First-principles data

| Compound | Space group | Method | Remark | Pugh's ratio B/G | Longitudinal wave velocity [km/s] | Shear wave velocity [km/s] | v$_{m}$ [km/s] | θ$_{D}$ [K] | κ$_{L}$,min [W/m-K] |
|---|---|---|---|---|---|---|---|---|---|
| CsOH·2H2O | Pca21 | r2SCAN | - | 2.80 | 3.25 | 1.60 | 1.79 | 239 | 0.72 |
| NaBaCe$_{2}$(CO$_{3}$)$_{4}$F | #194 | r²SCAN+U | - | 2.42 | 5.38 | 2.78 | 3.11 | 401 | 1.1 |
| LaSe2F | Pm | r²SCAN+rVV10 | - | 3.16 | 3.34 | 1.58 | 1.77 | 180 | 0.42 |
| Ba$_{3}$Y$_{2}$F$_{12}$ | #127 | r2SCAN | - | 2.66 | 4.24 | 2.12 | 2.38 | 283 | 0.75 |
| Cs$_{6}$SrBr$_{8}$ | #148 | r²SCAN+rVV10 | - | 3.12 | 2.35 | 1.11 | 1.25 | 106 | 0.21 |
| Y$_{5}$RhTe$_{4}$ | #139 | r²SCAN+rVV10 | metallic, and in good metals electrons carry most of the heat | 1.79 | 4.24 | 2.40 | 2.67 | 262 | 0.55 |
| NaNbSe$_{2}$ | #194 | r2SCAN | - | 1.54 | 4.79 | 2.83 | 3.13 | 341 | 0.78 |
| Y$_{6}$InSe$_{5}$ | #12 | r²SCAN+rVV10 | metallic, and in good metals electrons carry most of the heat | 1.71 | 4.83 | 2.77 | 3.07 | 314 | 0.68 |
| Fe5Rh4Pt | P4/mmm | r2SCAN | metallic, and in good metals electrons carry most of the heat | 3.69 | 5.14 | 2.29 | 2.59 | 323 | 0.95 |
| PdAgZnIn | #216 | r2SCAN | metallic, and in good metals electrons carry most of the heat | 5.59 | 3.87 | 1.47 | 1.67 | 195 | 0.58 |
| MgSc$_{6}$S$_{8}$ | #225 | r2SCAN | metallic, and in good metals electrons carry most of the heat | 1.48 | 7.38 | 4.40 | 4.87 | 546 | 1.3 |
| MgAg4Zn3 | P4/mmm | r2SCAN | metallic, and in good metals electrons carry most of the heat | 3.56 | 3.95 | 1.79 | 2.01 | 238 | 0.66 |
| MgPt2Ge | Cmcm | r2SCAN | metallic, and in good metals electrons carry most of the heat | 3.13 | 4.07 | 1.93 | 2.17 | 256 | 0.69 |
| Ni$_{5}$Sn | #12 | r2SCAN | metallic, and in good metals electrons carry most of the heat | 2.66 | 5.43 | 2.72 | 3.05 | 397 | 1.2 |
| Sr$_{3}$Ir$_{4}$Si$_{4}$ | #217 | r2SCAN | metallic, and in good metals electrons carry most of the heat | 2.15 | 4.94 | 2.65 | 2.96 | 327 | 0.78 |
| YPtAl | #62 | r2SCAN | metallic, and in good metals electrons carry most of the heat | 3.31 | 4.40 | 2.04 | 2.30 | 254 | 0.65 |
| Heusler LiAg$_{2}$In | - | r2SCAN | metallic, and in good metals electrons carry most of the heat | 3.66 | 3.48 | 1.56 | 1.76 | 201 | 0.54 |
| Pb2O(SeO4) | C2/m | r2SCAN | - | 2.73 | 2.97 | 1.47 | 1.65 | 193 | 0.51 |
| Pd$_{4}$PtSn$_{10}$ | #166 | r2SCAN | metallic, and in good metals electrons carry most of the heat | 3.55 | 3.83 | 1.73 | 1.95 | 205 | 0.51 |
| Cu4MnSe4 | I-42m | r2SCAN | metallic, and in good metals electrons carry most of the heat | 2.62 | 4.15 | 2.08 | 2.34 | 259 | 0.64 |
| V$_{2}$MoSi$_{6}$ | #21 | r2SCAN | metallic, and in good metals electrons carry most of the heat | 1.18 | 8.90 | 5.61 | 6.17 | 786 | 2.0 |
| lead chlorophosphate | #176 | r2SCAN | - | 1.98 | 3.70 | 2.03 | 2.27 | 272 | 0.70 |
| Zr$_{3}$NiRu$_{2}$ | #123 | r2SCAN | metallic, and in good metals electrons carry most of the heat | 2.37 | 5.56 | 2.89 | 3.23 | 374 | 0.95 |
| Ni$_{10}$ZnP$_{3}$ | #164 | r2SCAN | metallic, and in good metals electrons carry most of the heat | 3.20 | 6.08 | 2.86 | 3.22 | 431 | 1.3 |